Calculated properties

Compound, Symmetry, Case, Theory, Remark, Result
MgYLu2O, P4/mmm, on the lattice of MgYSc2O, HSEsol, -, calculated VBM–CBM gap 0.00 eV
Cs2Cu2USe4 (cesium copper uranium selenide), "C2/m, no. 12", -, r2SCAN+rVV10, -, magnitude of e²qQ/h at the Cu site 7.71 MHz; highest-frequency Cu NQR line 4.11 MHz
CuNiMnO4 (copper nickel manganese oxide), "Imma, no. 74", -, r2SCAN+U, -, formation energy from the elements -1.36 eV per atom
intermetallic Th2Ag, "I4/mcm, no. 140", -, r²SCAN, -, density of states at the Fermi energy 1.24 per eV per atom
GaLaOS2, "Pca2_1, no. 29", T/K = 300, r²SCAN, -, median mean free path Λ of thermal energy carriers 43 nm; median speed of heat-carrying phonons 2.4 km s⁻¹; median lifetime of heat-carrying phonons 17 ps
C2H10N2O6P2Zn2, "P2_1/c, no. 14", "vacant hydrogen site, 4e site (0.14, 0.58, 0.93), in equilibrium with the decomposition products of the host", r2SCAN+rVV10 with HSE06 band edges, further charges may be stable, midgap formation energy 1.71 eV
Ir2S3 (iridium sulfide), "Pbcn, no. 60", "vanadium substitutional on iridium, in the growth environment that most promotes this defect", r2SCAN with HSE06 band edges, -, midgap formation energy 0.62 eV
CuVO3 (copper vanadium oxide), "Im-3, no. 204", -, HSE, -, max. abs. magnetic moment per V atom (within atomic spheres) 0.75 Bohr magnetons; max. abs. magnetic moment per Cu atom (within atomic spheres) 0.70 Bohr magnetons